With a learned potential, harmonic, on a structure that the potential relaxed and DFT didn't, we obtain for WAlB (Cmcm) an ω_upper/ω_lower of the lowest phonon gap (MLIP, 1 if none) of 1.16, a vibrational zero-point energy calculated with a machine learning force field of 65.1 meV per atom and a vibrational entropy at 298 K from a machine-learning potential of 57.6 J/(mol K).
With PET-MAD, harmonic (on a structure that the potential relaxed and DFT didn't), we obtain for SnGe4Te5 (R3m) an ω_upper/ω_lower of the lowest phonon gap (MLIP, 1 if none) of 1, a vibrational zero-point energy calculated with a machine learning force field of 18.4 meV per atom, a vibrational entropy at 298 K from a machine-learning potential of 457 J/(mol K) and a constant-volume heat capacity CV at 298 K (MLIP, harmonic approximation) of 244 J/(mol K).
With a learned potential, harmonic, on a structure that the potential relaxed and DFT didn't, we obtain for MgNa2GeO4 (Pc) (element: Na) an ω_upper/ω_lower of the lowest phonon gap (MLIP, 1 if none) of 1.27, a vibrational zero-point energy calculated with a machine learning force field of 68.2 meV per atom, a vibrational entropy at 298 K from a machine-learning potential of 154.4 J/(mol K), a sodium phonon band centre from a machine-learned interatomic potential of 209 cm^-1 and a one-dimensional root-mean-square displacement of sodium at 298 K (MLIP) of 0.112 angstrom.
With a learned potential, harmonic, on a structure that the potential relaxed and DFT didn't, we obtain for In3Ba3Ge20 (Pm-3n) (element: Ba) an ω_upper/ω_lower of the lowest phonon gap (MLIP, 1 if none) of 1, a vibrational zero-point energy calculated with a machine learning force field of 27.1 meV per atom, a vibrational entropy at 298 K from a machine-learning potential of 1022 J/(mol K), a barium phonon band centre from a machine-learned interatomic potential of 44 cm^-1 and a one-dimensional root-mean-square displacement of barium at 298 K (MLIP) of 0.178 angstrom.
With PET-MAD, harmonic, on a structure that the potential relaxed and DFT didn't, we obtain for BiBeCl5 (C2/c) an ω_upper/ω_lower of the lowest phonon gap (MLIP, 1 if none) of 1.03, a vibrational zero-point energy calculated with a machine learning force field of 37.6 meV per atom and a vibrational entropy at 298 K from a machine-learning potential of 247.8 J/(mol K).
Calculations on PbBaCl4 (Pmc2_1) with a learned potential, harmonic, on a structure that the potential relaxed and DFT didn't yield an ω_upper/ω_lower of the lowest phonon gap (MLIP, 1 if none) of 1, a vibrational zero-point energy calculated with a machine learning force field of 22.8 meV per atom and a vibrational entropy at 298 K from a machine-learning potential of 253.2 J/(mol K).
With PET-OMat, harmonic, on a structure that the potential relaxed and DFT didn't, we obtain for BaFeSi2O6 (C2/c) (element: Fe) an ω_upper/ω_lower of the lowest phonon gap (MLIP, 1 if none) of 1.08, a vibrational zero-point energy calculated with a machine learning force field of 77.3 meV per atom, a vibrational entropy at 298 K from a machine-learning potential of 193 J/(mol K), an iron phonon band centre from a machine-learned interatomic potential of 174 cm^-1 and an average Fe force constant (MLIP) of 121 N/m.
With a learned potential, harmonic, on a structure that the potential relaxed and DFT didn't, we obtain for Sc3RuC4 (Immm) (element: Ru) an ω_upper/ω_lower of the lowest phonon gap (MLIP, 1 if none) of 1.16, a vibrational zero-point energy calculated with a machine learning force field of 77.7 meV per atom, a vibrational entropy at 298 K from a machine-learning potential of 127.2 J/(mol K), a ruthenium phonon band centre from a machine-learned interatomic potential of 190 cm^-1 and a one-dimensional root-mean-square displacement of ruthenium at 298 K (MLIP) of 0.098 angstrom.
With a learned potential, harmonic, on a structure that the potential relaxed and DFT didn't, we obtain for Cu2PtCl6 (C2/m) an ω_upper/ω_lower of the lowest phonon gap (MLIP, 1 if none) of 1.11, a vibrational zero-point energy calculated with a machine learning force field of 35.0 meV per atom and a vibrational entropy at 298 K from a machine-learning potential of 306.9 J/(mol K).
With a learned potential, harmonic, on a structure that the potential relaxed and DFT didn't, we obtain for CoBa2O3Br (P4/nmm) an ω_upper/ω_lower of the lowest phonon gap (MLIP, 1 if none) of 1.21, a vibrational zero-point energy calculated with a machine learning force field of 41.8 meV per atom and a vibrational entropy at 298 K from a machine-learning potential of 206.5 J/(mol K).
Calculations on AgNbBr6 (R-3) with PET-MAD, harmonic (on a structure that the potential relaxed and DFT didn't) yield an ω_upper/ω_lower of the lowest phonon gap (MLIP, 1 if none) of 1.19, a vibrational zero-point energy calculated with a machine learning force field of 19.9 meV per atom, a vibrational entropy at 298 K from a machine-learning potential of 374.4 J/(mol K) and a constant-volume heat capacity CV at 298 K (MLIP, harmonic approximation) of 193.6 J/(mol K).
With a learned potential, harmonic, on a structure that the potential relaxed and DFT didn't, we obtain for Mg2B3H13 (C2) an ω_upper/ω_lower of the lowest phonon gap (MLIP, 1 if none) of 1.21, a vibrational zero-point energy calculated with a machine learning force field of 200.1 meV per atom and a vibrational entropy at 298 K from a machine-learning potential of 209 J/(mol K).
With PET-OMAD, harmonic (on a structure that the potential relaxed and DFT didn't), we obtain for PtNa2Te (Cmcm) (element: Na) an ω_upper/ω_lower of the lowest phonon gap (MLIP, 1 if none) of 1.1, a vibrational zero-point energy calculated with a machine learning force field of 22.5 meV per atom, a vibrational entropy at 298 K from a machine-learning potential of 168.8 J/(mol K), a constant-volume heat capacity CV at 298 K (MLIP, harmonic approximation) of 96.4 J/(mol K), a sodium phonon band centre from a machine-learned interatomic potential of 143 cm^-1 and a one-dimensional root-mean-square displacement of sodium at 298 K (MLIP) of 0.160 angstrom.
Calculations on PdK2Se4 (C2/m) (element: K) with a learned potential, harmonic, on a structure that the potential relaxed and DFT didn't yield an ω_upper/ω_lower of the lowest phonon gap (MLIP, 1 if none) of 1.15, a vibrational zero-point energy calculated with a machine learning force field of 24.6 meV per atom, a vibrational entropy at 298 K from a machine-learning potential of 286.3 J/(mol K), a potassium phonon band centre from a machine-learned interatomic potential of 109 cm^-1 and a one-dimensional root-mean-square displacement of potassium at 298 K (MLIP) of 0.177 angstrom.
With PET-MAD, harmonic, on a structure that the potential relaxed and DFT didn't, we obtain for BiAg3S3 (P-1) an ω_upper/ω_lower of the lowest phonon gap (MLIP, 1 if none) of 1.12, a vibrational zero-point energy calculated with a machine learning force field of 24.5 meV per atom and a vibrational entropy at 298 K from a machine-learning potential of 310.8 J/(mol K).
With a learned potential, harmonic, on a structure that the potential relaxed and DFT didn't, we obtain for NaRbSiO3 (Pc) an ω_upper/ω_lower of the lowest phonon gap (MLIP, 1 if none) of 1.02, a vibrational zero-point energy calculated with a machine learning force field of 70.9 meV per atom and a vibrational entropy at 298 K from a machine-learning potential of 137.4 J/(mol K).